Calculated properties

* Cu1 Ge3 Sc3 (C2/m, monoclinic), (20$\bar{1}$)-oriented surface: r²SCAN surface energy σ 1.05 J/m2
* NbVSe4 (P-6m2): HSE06 computed band gap in one spin channel 0.51 eV
* MgZr2Zn6 (P6/mmm): r²SCAN D(E$_{F}$) 0.35 per eV per atom
* Co2 Ta1 Zn1 (Fm$\bar{3}$m, cubic): r²SCAN reflectivity at 450 nm 54 %, reflectivity at 550 nm 52 %, reflectivity at 633 nm 50 %, reflectivity at 650 nm 50 %
* Al1 Ba1 Nb1 O5 (C2/c, monoclinic), point defect Mg$_\text{Al}$, under the most favorable growth conditions for the defect: r2SCAN with HSE06 band edges (remark: further charges may be stable) defect formation energy at mid-gap 0.62 eV
* Ir1 La8 Pd2 (C2/m, monoclinic): r²SCAN mean Bader atomic volume of lanthanum 32.8 Å^3, mean Bader atomic volume of iridium 33.5 Å^3, mean Bader atomic volume of palladium 33.0 Å^3
* CuSn2 (I4/mcm), on the lattice of AgSn2: r²SCAN lowest zone-center optical phonon frequency (negative if imaginary) 33.23 cm^-1
* Hf1 Ti1 W4 (F$\bar{4}$3m, cubic): HSE12s computed electronic band gap 0.00 eV
* ZnPt(NH$_{3}$)$_{4}$(C$_{2}$O$_{4}$)$_{2}$·4H$_{2}$O (Immm, orthorhombic): r2SCAN+rVV10 shifted to the HSE06 gap long-wavelength index of refraction 1.59, high-frequency relative permittivity 2.54, n(589 nm) 1.61, optical anisotropy Δn in the long-wavelength limit 0.165, Δn(589 nm) 0.176, reciprocal dispersive power 51
* Ba2 Cu1 (P$\bar{3}$m1, trigonal): PET-OMAD-S (machine-learned potential) lowest zone-center optical phonon frequency (negative if imaginary) 33.35 cm^-1
* F6 K1 Li1 Mn2 (R3, rhombohedral): r2SCAN+U E$_{hull}$ 60 meV/atom, density 3.38 g/cc
* film of hexagonal Zr(10$\bar{1}$1) on cubic SnF$_{3}$(100): r2SCAN+rVV10 minimum atom–atom distance between film and substrate 2.08 Å, interface dipole -1.36 eV